Zn4TeSe2S (space group I-42m) by r2SCAN => energy above the hull (EAH) 22 meV atom⁻¹, atomization energy per atom 2.81 eV/atom, crystal density 5.17 g/cc, formation energy with SOC -0.788 eV/atom